Calculated properties

tetragonal Ga₂Pt₄Ca (space group I4/mmm, No. 139), (211) slab; r2SCAN; surface energy σ: 1.01 J/m2
tetragonal Ir₂EuSi₂ (space group I4/mmm, No. 139), (105) slab; r2SCAN; surface energy σ: 1.65 J/m2